Calculated properties

* Hf4Ni3Ir (#6): r²SCAN Hf 5d projected DOS at the Fermi level (states/eV per Hf atom) 0.77, Ni 3d projected DOS at the Fermi level (states/eV per Ni atom) 0.27, Ir 5d projected DOS at the Fermi level (states/eV per Ir atom) 0.18
* ZrNi9Al2 (P4/mmm): r²SCAN Zr 4d projected DOS at the Fermi level (states/eV per Zr atom) 0.20, Ni 3d projected DOS at the Fermi level (states/eV per Ni atom) 0.68, Al 3p projected DOS at the Fermi level (states/eV per Al atom) 0.096
* CeHg2In3Cl6 (#12): r²SCAN+U Ce 5d projected DOS at the Fermi level (states/eV per Ce atom) 0.00, Ce 4f projected DOS at the Fermi level (states/eV per Ce atom) 0.00, Hg 5d projected DOS at the Fermi level (states/eV per Hg atom) 0.00, In 5s projected DOS at the Fermi level (states/eV per In atom) 0.005, In 5p projected DOS at the Fermi level (states/eV per In atom) 0.014, Cl 3p projected DOS at the Fermi level (states/eV per Cl atom) 0.001
* MgPt6Zn (#123): r²SCAN Pt 5d projected DOS at the Fermi level (states/eV per Pt atom) 0.92, Zn 3d projected DOS at the Fermi level (states/eV per Zn atom) 0.025
* Ni9Pt2Cu (#123): r²SCAN Ni 3d projected DOS at the Fermi level (states/eV per Ni atom) 1.18, Pt 5d projected DOS at the Fermi level (states/eV per Pt atom) 0.57, Cu 3d projected DOS at the Fermi level (states/eV per Cu atom) 0.26
* CrZn2 (#12): r²SCAN Cr 3d projected DOS at the Fermi level (states/eV per Cr atom) 0.37, Zn 3d projected DOS at the Fermi level (states/eV per Zn atom) 0.007
* CaTiPt2Al (#119): r²SCAN Ca 3d projected DOS at the Fermi level (states/eV per Ca atom) 0.54, Ti 3d projected DOS at the Fermi level (states/eV per Ti atom) 1.70, Pt 5d projected DOS at the Fermi level (states/eV per Pt atom) 0.27, Al 3p projected DOS at the Fermi level (states/eV per Al atom) 0.69
* MnPd4Te (#12): r²SCAN Mn 3d projected DOS at the Fermi level (states/eV per Mn atom) 0.20, Pd 4d projected DOS at the Fermi level (states/eV per Pd atom) 0.24, Te 5s projected DOS at the Fermi level (states/eV per Te atom) 0.071, Te 5p projected DOS at the Fermi level (states/eV per Te atom) 0.43
* Hf5Ir6Zn (Immm): r²SCAN Hf 5d projected DOS at the Fermi level (states/eV per Hf atom) 0.49, Ir 5d projected DOS at the Fermi level (states/eV per Ir atom) 0.26, Zn 3d projected DOS at the Fermi level (states/eV per Zn atom) 0.008
* MnCo2Zn (#123): r²SCAN Mn 3d projected DOS at the Fermi level (states/eV per Mn atom) 1.31, Co 3d projected DOS at the Fermi level (states/eV per Co atom) 1.23, Zn 3d projected DOS at the Fermi level (states/eV per Zn atom) 0.037
* YHf3Ru4 (#166): r²SCAN Y 4d projected DOS at the Fermi level (states/eV per Y atom) 0.14, Hf 5d projected DOS at the Fermi level (states/eV per Hf atom) 0.17, Ru 4d projected DOS at the Fermi level (states/eV per Ru atom) 0.18
* CaCu9Cd2 (#127): r²SCAN Ca 3d projected DOS at the Fermi level (states/eV per Ca atom) 0.40, Cu 3d projected DOS at the Fermi level (states/eV per Cu atom) 0.10, Cd 4d projected DOS at the Fermi level (states/eV per Cd atom) 0.009
* MnFe (#123): r²SCAN Mn 3d projected DOS at the Fermi level (states/eV per Mn atom) 0.29, Fe 3d projected DOS at the Fermi level (states/eV per Fe atom) 0.38
* Ta2Te3 (#12): r²SCAN+rVV10 Ta 5d projected DOS at the Fermi level (states/eV per Ta atom) 0.51, Te 5s projected DOS at the Fermi level (states/eV per Te atom) 0.007, Te 5p projected DOS at the Fermi level (states/eV per Te atom) 0.16
* Y2Pd9Ag (#123): r²SCAN Y 4d projected DOS at the Fermi level (states/eV per Y atom) 0.44, Pd 4d projected DOS at the Fermi level (states/eV per Pd atom) 0.75, Ag 4d projected DOS at the Fermi level (states/eV per Ag atom) 0.16
* La3Mg2Zn7 (#166): r²SCAN La 5d projected DOS at the Fermi level (states/eV per La atom) 1.45, La 4f projected DOS at the Fermi level (states/eV per La atom) 0.15, Zn 3d projected DOS at the Fermi level (states/eV per Zn atom) 0.013
* Rh2Bi3 (#167): r²SCAN Rh 4d projected DOS at the Fermi level (states/eV per Rh atom) 0.75, Bi 6s projected DOS at the Fermi level (states/eV per Bi atom) 0.057, Bi 6p projected DOS at the Fermi level (states/eV per Bi atom) 0.49
* HfZrAg6 (#25): r²SCAN Hf 5d projected DOS at the Fermi level (states/eV per Hf atom) 1.44, Zr 4d projected DOS at the Fermi level (states/eV per Zr atom) 1.72, Ag 4d projected DOS at the Fermi level (states/eV per Ag atom) 0.069
* V4ZnC2S (#187): r²SCAN V 3d projected DOS at the Fermi level (states/eV per V atom) 1.28, Zn 3d projected DOS at the Fermi level (states/eV per Zn atom) 0.022, C 2p projected DOS at the Fermi level (states/eV per C atom) 0.070, S 3p projected DOS at the Fermi level (states/eV per S atom) 0.077
* Sr2Ag2In (#15): r²SCAN Sr 4d projected DOS at the Fermi level (states/eV per Sr atom) 0.60, Ag 4d projected DOS at the Fermi level (states/eV per Ag atom) 0.058, In 5s projected DOS at the Fermi level (states/eV per In atom) 0.023, In 5p projected DOS at the Fermi level (states/eV per In atom) 1.27
* Ca4Ag2Sn (#166): r²SCAN Ca 3d projected DOS at the Fermi level (states/eV per Ca atom) 0.26, Ag 4d projected DOS at the Fermi level (states/eV per Ag atom) 0.015, Sn 5s projected DOS at the Fermi level (states/eV per Sn atom) 0.022, Sn 5p projected DOS at the Fermi level (states/eV per Sn atom) 0.13
* Ca2FeIr3Ge4 (#115): r²SCAN Ca 3d projected DOS at the Fermi level (states/eV per Ca atom) 0.29, Fe 3d projected DOS at the Fermi level (states/eV per Fe atom) 0.94, Ir 5d projected DOS at the Fermi level (states/eV per Ir atom) 0.53, Ge 4s projected DOS at the Fermi level (states/eV per Ge atom) 0.042, Ge 4p projected DOS at the Fermi level (states/eV per Ge atom) 0.35
* GeP (#164): r²SCAN+rVV10 Ge 4s projected DOS at the Fermi level (states/eV per Ge atom) 0.075, Ge 4p projected DOS at the Fermi level (states/eV per Ge atom) 0.077, P 3p projected DOS at the Fermi level (states/eV per P atom) 0.14
* HfVCAs (#186): r²SCAN Hf 5d projected DOS at the Fermi level (states/eV per Hf atom) 0.18, V 3d projected DOS at the Fermi level (states/eV per V atom) 0.41, C 2p projected DOS at the Fermi level (states/eV per C atom) 0.034, As 4s projected DOS at the Fermi level (states/eV per As atom) 0.009, As 4p projected DOS at the Fermi level (states/eV per As atom) 0.062
* Hf6MnRu5 (#71): r²SCAN Hf 5d projected DOS at the Fermi level (states/eV per Hf atom) 0.15, Mn 3d projected DOS at the Fermi level (states/eV per Mn atom) 0.25, Ru 4d projected DOS at the Fermi level (states/eV per Ru atom) 0.12
* Y3ScAg4 (#123): r²SCAN Y 4d projected DOS at the Fermi level (states/eV per Y atom) 0.77, Sc 3d projected DOS at the Fermi level (states/eV per Sc atom) 0.97, Ag 4d projected DOS at the Fermi level (states/eV per Ag atom) 0.056
* La2RhZn3 (#25): r²SCAN La 5d projected DOS at the Fermi level (states/eV per La atom) 1.12, La 4f projected DOS at the Fermi level (states/eV per La atom) 0.13, Rh 4d projected DOS at the Fermi level (states/eV per Rh atom) 0.30, Zn 3d projected DOS at the Fermi level (states/eV per Zn atom) 0.011
* Y4UP5 (#71): r²SCAN Y 4d projected DOS at the Fermi level (states/eV per Y atom) 0.15, U 6d projected DOS at the Fermi level (states/eV per U atom) 0.15, U 5f projected DOS at the Fermi level (states/eV per U atom) 0.77, P 3p projected DOS at the Fermi level (states/eV per P atom) 0.042
* Pd12InSb3 (#123): r²SCAN Pd 4d projected DOS at the Fermi level (states/eV per Pd atom) 0.34, In 5s projected DOS at the Fermi level (states/eV per In atom) 0.041, In 5p projected DOS at the Fermi level (states/eV per In atom) 0.18, Sb 5s projected DOS at the Fermi level (states/eV per Sb atom) 0.048, Sb 5p projected DOS at the Fermi level (states/eV per Sb atom) 0.67
* SrIrSn3 (#107): r²SCAN Sr 4d projected DOS at the Fermi level (states/eV per Sr atom) 0.22, Ir 5d projected DOS at the Fermi level (states/eV per Ir atom) 0.38, Sn 5s projected DOS at the Fermi level (states/eV per Sn atom) 0.052, Sn 5p projected DOS at the Fermi level (states/eV per Sn atom) 0.26
* Nb4AuGeC2 (P-6m2): r²SCAN Nb 4d projected DOS at the Fermi level (states/eV per Nb atom) 0.82, Au 5d projected DOS at the Fermi level (states/eV per Au atom) 0.24, Ge 4s projected DOS at the Fermi level (states/eV per Ge atom) 0.098, Ge 4p projected DOS at the Fermi level (states/eV per Ge atom) 0.54, C 2p projected DOS at the Fermi level (states/eV per C atom) 0.19
* LaRuAl (#62): r²SCAN La 5d projected DOS at the Fermi level (states/eV per La atom) 0.48, La 4f projected DOS at the Fermi level (states/eV per La atom) 0.081, Ru 4d projected DOS at the Fermi level (states/eV per Ru atom) 0.54, Al 3p projected DOS at the Fermi level (states/eV per Al atom) 0.34